{"formula": "monoclinic Ba3Pd4Al7", "sg": "C2/m, monoclinic", "xc": "r2SCAN", "unscreened free-carrier plasma energy ħω_p [eV]": 3.28, "lowest principal unscreened plasma frequency [eV]": 2.11, "first (lowest) plasmon energy [eV]": 11.51, "−Re(ε)/Im(ε) at a wavelength of 633 nm": 0.51, "percentage of solar radiation absorbed by an opaque slab [%]": 41, "luminous transmittance of a 10 nm thick film [%]": 42}
{"formula": "Zr3Rh4In", "sg": "Pmma", "xc": "r2SCAN", "unscreened free-carrier plasma energy ħω_p [eV]": 3.53, "lowest principal unscreened plasma frequency [eV]": 2.33, "first (lowest) plasmon energy [eV]": 12.58, "percentage of solar radiation absorbed by an opaque slab [%]": 46, "luminous transmittance of a 10 nm thick film [%]": 31, "spectral width of the hyperbolic regime [eV]": 0.00}
{"formula": "orthorhombic LaPtGe2", "sg": "Cmcm, orthorhombic", "xc": "r2SCAN", "unscreened free-carrier plasma energy ħω_p [eV]": 4.39, "lowest principal unscreened plasma frequency [eV]": 2.99, "first (lowest) plasmon energy [eV]": 13.32, "percentage of solar radiation absorbed by an opaque slab [%]": 45, "luminous transmittance of a 10 nm thick film [%]": 29, "spectral width of the hyperbolic regime [eV]": 0.00}
{"formula": "rhombohedral Mg3CuZn8", "sg": "R3m, rhombohedral", "xc": "r2SCAN", "unscreened free-carrier plasma energy ħω_p [eV]": 5.98, "first (lowest) plasmon energy [eV]": 12.26, "−Re(ε)/Im(ε) at a wavelength of 633 nm": 0.51, "percentage of solar radiation absorbed by an opaque slab [%]": 25, "luminous transmittance of a 10 nm thick film [%]": 10, "spectral width of the hyperbolic regime [eV]": 0.00}
{"formula": "tetragonal LaZnSn2", "sg": "P4/nmm, tetragonal", "xc": "r2SCAN", "unscreened free-carrier plasma energy ħω_p [eV]": 4.60, "lowest principal unscreened plasma frequency [eV]": 2.92, "first (lowest) plasmon energy [eV]": 13.17, "percentage of solar radiation absorbed by an opaque slab [%]": 43, "luminous transmittance of a 10 nm thick film [%]": 22, "spectral width of the hyperbolic regime [eV]": 0.00}
{"formula": "tetragonal Ta3Nb4Sn", "sg": "P4/mmm, tetragonal", "xc": "r2SCAN", "unscreened free-carrier plasma energy ħω_p [eV]": 4.62, "lowest principal unscreened plasma frequency [eV]": 4.50, "first (lowest) plasmon energy [eV]": 20.47, "−Re(ε)/Im(ε) at a wavelength of 633 nm": 0.21, "percentage of solar radiation absorbed by an opaque slab [%]": 39, "luminous transmittance of a 10 nm thick film [%]": 25}
{"formula": "AgZr6N4", "sg": "Cmcm", "xc": "r2SCAN", "unscreened free-carrier plasma energy ħω_p [eV]": 2.89, "lowest principal unscreened plasma frequency [eV]": 2.54, "first (lowest) plasmon energy [eV]": 15.32, "−Re(ε)/Im(ε) at a wavelength of 633 nm": 0.22, "percentage of solar radiation absorbed by an opaque slab [%]": 42, "luminous transmittance of a 10 nm thick film [%]": 28}
{"formula": "orthorhombic Nb2Ru3Ir3", "sg": "Pmmm, orthorhombic", "xc": "r2SCAN", "unscreened free-carrier plasma energy ħω_p [eV]": 6.25, "lowest principal unscreened plasma frequency [eV]": 5.67, "first (lowest) plasmon energy [eV]": 13.24, "percentage of solar radiation absorbed by an opaque slab [%]": 34, "luminous transmittance of a 10 nm thick film [%]": 10, "spectral width of the hyperbolic regime [eV]": 0.00}
{"formula": "hexagonal Sc6GaSb2", "sg": "P-62m, hexagonal", "xc": "r2SCAN", "unscreened free-carrier plasma energy ħω_p [eV]": 1.64, "lowest principal unscreened plasma frequency [eV]": 1.27, "first (lowest) plasmon energy [eV]": 14.60, "percentage of solar radiation absorbed by an opaque slab [%]": 54, "luminous transmittance of a 10 nm thick film [%]": 34, "spectral width of the hyperbolic regime [eV]": 0.00}
{"formula": "tetragonal Mg4Ag15Sn", "sg": "P4/mmm, tetragonal", "xc": "r2SCAN", "unscreened free-carrier plasma energy ħω_p [eV]": 7.24, "lowest principal unscreened plasma frequency [eV]": 6.78, "first (lowest) plasmon energy [eV]": 7.48, "−Re(ε)/Im(ε) at a wavelength of 633 nm": 3.8, "percentage of solar radiation absorbed by an opaque slab [%]": 16, "luminous transmittance of a 10 nm thick film [%]": 49}
{"formula": "tetragonal Hf2ZrPd9", "sg": "P4/mmm, tetragonal", "xc": "r2SCAN", "unscreened free-carrier plasma energy ħω_p [eV]": 2.34, "lowest principal unscreened plasma frequency [eV]": 1.94, "first (lowest) plasmon energy [eV]": 9.68, "percentage of solar radiation absorbed by an opaque slab [%]": 45, "luminous transmittance of a 10 nm thick film [%]": 9, "spectral width of the hyperbolic regime [eV]": 0.00}
{"formula": "trigonal CuAg8", "sg": "P-31m, trigonal", "xc": "r2SCAN", "unscreened free-carrier plasma energy ħω_p [eV]": 8.75, "lowest principal unscreened plasma frequency [eV]": 8.46, "−Re(ε)/Im(ε) at a wavelength of 633 nm": 14, "percentage of solar radiation absorbed by an opaque slab [%]": 10, "luminous transmittance of a 10 nm thick film [%]": 60, "spectral width of the hyperbolic regime [eV]": 0.00}